Formula & Symmetry & Functional & Result \\
\hline
rhombohedral Mo$_{2}$O$_{3}$ & R$\bar{3}$c & r2SCAN+U & unit cell volume (hexagonal axes) 1772 Å³; number of formula units Z 30; volume per atom 11.81 Å³ \\
monoclinic Ba$_{2}$BiNbO$_{6}$ & C2/m & WC & cell volume V 314.2 Å³; number of atoms in the cell 20; volume per atom 15.71 Å³ \\